Calculated properties

Compound  Space group  Functional  Result
Se4 Sn3 Sr1  #65  r²SCAN+rVV10  interband contribution to ε$_{2}$ at 0.5 eV 4.2; interband contribution to ε$_{2}$ at 0.75 eV 5.0; interband contribution to ε$_{2}$ at 1 eV 6.6; interband contribution to ε$_{2}$ at 1.25 eV 9.2; interband contribution to ε$_{2}$ at 1.5 eV 13; interband contribution to ε$_{2}$ at 2 eV 16
Ru4 Sc3 Sn1  #166  DFT-r2SCAN  interband contribution to ε$_{2}$ at 0.5 eV 119; interband contribution to ε$_{2}$ at 0.75 eV 58; interband contribution to ε$_{2}$ at 1 eV 27; interband contribution to ε$_{2}$ at 1.25 eV 16; interband contribution to ε$_{2}$ at 1.5 eV 9.5; interband contribution to ε$_{2}$ at 2 eV 13
Ca1 Ga1 Pd4 Sn2  #166  DFT-r2SCAN  interband contribution to ε$_{2}$ at 0.5 eV 45; interband contribution to ε$_{2}$ at 0.75 eV 22; interband contribution to ε$_{2}$ at 1 eV 17; interband contribution to ε$_{2}$ at 1.25 eV 13; interband contribution to ε$_{2}$ at 1.5 eV 13; interband contribution to ε$_{2}$ at 2 eV 11
Ag4 Ba1 Ga2  #65  DFT-r2SCAN  interband contribution to ε$_{2}$ at 3 eV 7.2; interband contribution to ε$_{2}$ at 5 eV 4.5
Ca3RhGa3  C2/m  DFT-r2SCAN  interband contribution to ε$_{2}$ at 3 eV 6.5; interband contribution to ε$_{2}$ at 5 eV 5.1
Rh5IrPt6  Immm  DFT-r2SCAN  interband contribution to ε$_{2}$ at 3 eV 13; interband contribution to ε$_{2}$ at 5 eV 4.0
Co5 Hf1 Zr4  #123  DFT-r2SCAN  interband contribution to ε$_{2}$ at 0.5 eV 19; interband contribution to ε$_{2}$ at 0.75 eV 20; interband contribution to ε$_{2}$ at 1 eV 17; interband contribution to ε$_{2}$ at 1.25 eV 14; interband contribution to ε$_{2}$ at 1.5 eV 13; interband contribution to ε$_{2}$ at 2 eV 15
Al1 Ga1 Zn1  #38  DFT-r2SCAN  interband contribution to ε$_{2}$ at 0.5 eV 80; interband contribution to ε$_{2}$ at 0.75 eV 75; interband contribution to ε$_{2}$ at 1 eV 37; interband contribution to ε$_{2}$ at 1.25 eV 51; interband contribution to ε$_{2}$ at 1.5 eV 56; interband contribution to ε$_{2}$ at 2 eV 36
Mo1 Pt1 Ti2  #225  DFT-r2SCAN  interband contribution to ε$_{2}$ at 3 eV 23; interband contribution to ε$_{2}$ at 5 eV 9.4
Au2 Bi1  #227  DFT-r2SCAN  interband contribution to ε$_{2}$ at 0.5 eV 24; interband contribution to ε$_{2}$ at 0.75 eV 26; interband contribution to ε$_{2}$ at 1 eV 31; interband contribution to ε$_{2}$ at 1.25 eV 34; interband contribution to ε$_{2}$ at 1.5 eV 28; interband contribution to ε$_{2}$ at 2 eV 22
Cr2 Mo1 Ni9  #123  DFT-r2SCAN  interband contribution to ε$_{2}$ at 0.5 eV 102; interband contribution to ε$_{2}$ at 0.75 eV 69; interband contribution to ε$_{2}$ at 1 eV 49; interband contribution to ε$_{2}$ at 1.25 eV 43; interband contribution to ε$_{2}$ at 1.5 eV 40; interband contribution to ε$_{2}$ at 2 eV 39
PtGaO2  R-3m  DFT-r2SCAN  interband contribution to ε$_{2}$ at 3 eV 5.6; interband contribution to ε$_{2}$ at 5 eV 1.8
Ga1 Hf1 Ni1 Rh1  #216  DFT-r2SCAN  interband contribution to ε$_{2}$ at 0.5 eV 136; interband contribution to ε$_{2}$ at 0.75 eV 43; interband contribution to ε$_{2}$ at 1 eV 28; interband contribution to ε$_{2}$ at 1.25 eV 20; interband contribution to ε$_{2}$ at 1.5 eV 15; interband contribution to ε$_{2}$ at 2 eV 12